DFT results

We ran r²SCAN on a (110)-oriented surface of β-Mn-type Mo3Al2C and found that its work function is 4.35 eV.
When monoclinic Eu1 O8 P2 V1 (C2/m, #12) is calculated with r²SCAN+U, the N(EF) is 0.70 per eV per atom.
When tetragonal strontium tungsten oxide (SrWO4) (I41/amd, #141) is calculated with HSE06, the E_f is -2.66 eV/atom. Experiment gives SrWO4 (tetragonal, I41/a) a formation enthalpy of -1639.7 kJ/mol (298 K).
When orthorhombic Ca1 In4 Pt1 (Cmcm, #63) is calculated with r²SCAN, the ħω_p (intraband, unscreened) is 5.14 eV, the minimum unscreened plasma energy over polarizations is 4.23 eV, the ħω of the lowest plasmon is 11.55 eV, the plasmonic figure of merit −ε′/ε″ at 633 nm is 0.39, the solar absorptance at zero transmittance is 32 % and the daylight transmittance of a 10 nm film is 20 %.
We ran r²SCAN+rVV10 on 3C-gallium monophosphide and found that its shear modulus μ is 58 GPa and its E-modulus is 143 GPa. As measured, it has a shear modulus of 56.5 GPa and a Young's modulus of 142 GPa.
We ran r²SCAN on orthorhombic Sc3 Se1 (Cmcm, #63) (remark: metallic, and in good metals electrons carry most of the heat) and found that its Pugh's ratio B/G is 1.53, its compressional wave velocity is 5.71 km/s, its speed of sound (transverse waves) is 3.38 km/s, its mean sound speed is 3.74 km/s, its ΘD is 402 K and its minimum lattice thermal conductivity κ_min is 0.90 W/m·K.
We ran r²SCAN+rVV10 on orthorhombic Cs1 K2 Mo1 S4 (Fmm2, #42) and found that its distance between the nearest molybdenum and sulfur atoms is 2.22 Å, its distance between the nearest potassium and sulfur atoms is 3.05 Å and its distance between the nearest cesium and sulfur atoms is 3.36 Å.
We ran r²SCAN with HSE06 band edges on a sulfur atom occupying a fluorine lattice site in tetragonal yttrium oxide fluoride and found that its ZPL of the conduction-band-to-defect transition (initial charge state 0) is 4.90 eV, its lattice relaxation energy for electron capture by the 0 charge state is 1.24 eV, its avg. phonon energy (e⁻ capture at q = 0) is 51 meV, its lower bound on the Huang–Rhys factor S for electron capture in charge state 0 is 24.3, its classical electron capture barrier ΔEb (initial charge 0) is 2.72 eV and its PL peak position for radiative electron capture by the 0 charge state is 3.67 eV.
When monoclinic Al1 As1 Ga2 Se3 (Cm, #8) is calculated with r²SCAN, the computed widest band gap in the vicinity of the Fermi level is 0.782 eV and the computed energy of the lowest unoccupied state relative to the highest occupied state is 0.782 eV.
When Zr3Pd2Al4 (C2/m) is calculated with r²SCAN, the perceptual lightness L* is 76, the CIELAB a* is 0.00, the CIELAB b* is 5 and the chroma (C*ab) is 5.
When cubic Ga4 Ge1 Li1 O8 (F-43m, #216) is calculated with r²SCAN, the cell volume per atom is 10.4 Å³ per atom.
When the (100) surface of Pd8Al2Sb (C2/m) (13.2 Å film) is calculated with r²SCAN+SOC (remark: doubtful: it includes the strain energy of another functional's geometry), the surface energy γ is 1.64 J/m².